W2CoRh (space group I4/mmm); r²SCAN; DOS(EF) (with SOC): 0.52 per eV per atom; cohesive energy Ec including the spin-orbit interaction: 6.22 eV atom⁻¹
RbCuZrTe3 (space group P21/m); r2SCAN+rVV10; DOS(EF) (with SOC): 0.017 per eV per atom
orthorhombic CoIr3 (space group Pmmn, orthorhombic); r²SCAN; DOS(EF) (with SOC): 0.85 per eV per atom; cohesive energy Ec including the spin-orbit interaction: 5.92 eV atom⁻¹
rhombohedral Ti2Au2C (space group R-3m, rhombohedral); r²SCAN; DOS(EF) (with SOC): 0.34 per eV per atom
trigonal Ta2WSe2S4 (space group P3m1, trigonal); r2SCAN+rVV10; DOS(EF) (with SOC): 0.45 per eV per atom
orthorhombic ScRhPtAu (space group Pmmm, orthorhombic); r²SCAN; DOS(EF) (with SOC): 0.77 per eV per atom
trigonal Ta3Fe8In (space group P3m1, trigonal); r²SCAN; DOS(EF) (with SOC): 0.65 per eV per atom
orthorhombic NbPtZn (space group Immm, orthorhombic); r²SCAN; DOS(EF) (with SOC): 0.35 per eV per atom; cohesive energy Ec including the spin-orbit interaction: 4.89 eV atom⁻¹
orthorhombic Pt5ZnAl2 (space group Cmmm, orthorhombic); r²SCAN; DOS(EF) (with SOC): 0.16 per eV per atom; cohesive energy Ec including the spin-orbit interaction: 5.10 eV atom⁻¹
tetragonal HfZrCo2Ir2Zn2 (space group P-4m2, tetragonal); r²SCAN; DOS(EF) (with SOC): 0.33 per eV per atom; cohesive energy Ec including the spin-orbit interaction: 5.08 eV atom⁻¹